First-principles data

Q: What does r2SCAN+rVV10 give for a-Si0.8Mg0.2O1.4N0.267 (remark: a learned potential made the glass)?
A: The mean Born charge (Mg) is 2.03 e, the mean Born charge (N) is -2.02 e, the mean Born charge (O) is -1.72 e and the mean Born charge (Si) is 3.15 e.

Task: estimate the r2SCAN+rVV10 result for a-(SnO2)0.419(In2O3)0.203(Ga2O3)0.149(WO3)0.23 (remark: a learned potential made the glass).
Answer: mean Born charge (Ga) 3.16 e, mean Born charge (In) 3.45 e, mean Born charge (O) -2.04 e, mean Born charge (Sn) 4.13 e and mean Born charge (W) 5.33 e

Q: What does r2SCAN+rVV10 give for amorphous As17Ge14Se57Te12 (remark: a learned potential made the glass)?
A: The mean Born charge (As) is 1.77 e, the mean Born charge (Ge) is 2.48 e, the mean Born charge (Se) is -1.20 e and the mean Born charge (Te) is 0.25 e.

Q: What does r2SCAN+rVV10 give for a-(ZnO)0.78(Al2O3)0.189(In2O3)0.03 (remark: a learned potential made the glass)?
A: The mean Born charge (Al) is 2.67 e, the mean Born charge (In) is 3.12 e, the mean Born charge (O) is -1.94 e and the mean Born charge (Zn) is 2.05 e.

Q: What does r2SCAN+rVV10 give for a-(ZnO)0.693(Al2O3)0.157(In2O3)0.15 (remark: a learned potential made the glass)?
A: The mean Born charge (Al) is 2.72 e, the mean Born charge (In) is 3.14 e, the mean Born charge (O) is -2.01 e and the mean Born charge (Zn) is 2.08 e.

Q: What does r2SCAN+rVV10 give for amorphous Hf46La39Zr15 oxide (remark: a learned potential made the glass)?
A: The mean Born charge (Hf) is 4.85 e, the mean Born charge (La) is 4.24 e, the mean Born charge (O) is -2.56 e and the mean Born charge (Zr) is 4.92 e.

Q: What does r2SCAN+rVV10 give for a-(SnO2)0.76(WO3)0.198(In2O3)0.042 (remark: a learned potential made the glass)?
A: The mean Born charge (In) is 3.52 e, the mean Born charge (O) is -2.00 e, the mean Born charge (Sn) is 4.17 e and the mean Born charge (W) is 5.22 e.

Q: What does r2SCAN+rVV10 give for a-Ga17As48Se35 (at.%) (remark: a learned potential made the glass; the alloy has partly unmixed)?
A: The mean Born charge (As) is 0.37 e, the mean Born charge (Ga) is 2.57 e and the mean Born charge (Se) is -1.74 e.

Q: What does r2SCAN+rVV10 give for a-(ZrO2)0.39(TiO2)0.35(SiO2)0.26 (remark: a learned potential made the glass)?
A: The mean Born charge (O) is -2.32 e, the mean Born charge (Si) is 3.77 e, the mean Born charge (Ti) is 4.64 e and the mean Born charge (Zr) is 5.16 e.